DFT results

[r2SCAN] BaRh4Sn6 [I-42m]: average Bader charge of Ba = 1.19 e, average Bader charge of Rh = -0.82 e, average Bader charge of Sn = 0.35 e
[r2SCAN] Ba4CeZr3O12 [Im-3m]: average Bader charge of Ba = 1.59 e, average Bader charge of Ce = 2.32 e, average Bader charge of Zr = 2.64 e, average Bader charge of O = -1.38 e
[r2SCAN] RhPd2Cu9 [P4/mmm]: average Bader charge of Rh = -0.39 e, average Bader charge of Pd = -0.40 e, average Bader charge of Cu = 0.13 e
[r2SCAN] CrMnFe2 [F-43m]: average Bader charge of Cr = 0.39 e, average Bader charge of Mn = 0.08 e, average Bader charge of Fe = -0.24 e
[r2SCAN] Sr4Cu3In [Pmm2]: average Bader charge of Sr = 1.23 e, average Bader charge of Cu = -1.21 e, average Bader charge of In = -1.30 e
[r2SCAN] TiVH4 [P4/mmm]: average Bader charge of Ti = 1.52 e, average Bader charge of V = 1.24 e, average Bader charge of H = -0.69 e
[r2SCAN] Fr2BiF6 [P-3m1]: average Bader charge of Fr = 0.95 e, average Bader charge of Bi = 2.51 e, average Bader charge of F = -0.74 e
[r²SCAN+rVV10] FeTa2S5 [Cmcm]: average Bader charge of Fe = 0.57 e, average Bader charge of Ta = 1.99 e, average Bader charge of S = -0.91 e
[r2SCAN] Zr4MoNi [F-43m]: average Bader charge of Zr = 0.97 e, average Bader charge of Mo = -1.72 e, average Bader charge of Ni = -2.15 e
[r2SCAN] Au4In3Ge [Pmm2]: average Bader charge of Au = -0.69 e, average Bader charge of In = 0.78 e, average Bader charge of Ge = 0.43 e
[r2SCAN] Dy3NS3 [Pnma]: average Bader charge of Dy = 1.96 e, average Bader charge of N = -1.76 e, average Bader charge of S = -1.37 e
[r²SCAN+rVV10] Tl2MgHgCl6 [P2_1/c]: average Bader charge of Tl = 0.78 e, average Bader charge of Mg = 1.74 e, average Bader charge of Hg = 0.99 e, average Bader charge of Cl = -0.71 e
[r2SCAN] Sr2MnCu3As4 [P-4m2]: average Bader charge of Sr = 1.42 e, average Bader charge of Mn = 0.77 e, average Bader charge of Cu = 0.05 e, average Bader charge of As = -0.94 e
[r2SCAN] La4IrAg2 [C2/m]: average Bader charge of La = 1.09 e, average Bader charge of Ir = -2.10 e, average Bader charge of Ag = -1.14 e
[r2SCAN] BaPtZn2 [R-3m]: average Bader charge of Ba = 1.24 e, average Bader charge of Pt = -1.38 e, average Bader charge of Zn = 0.07 e
[r2SCAN] Sc3Zn2Al2 [C2/m]: average Bader charge of Sc = 1.32 e, average Bader charge of Zn = -1.30 e, average Bader charge of Al = -0.68 e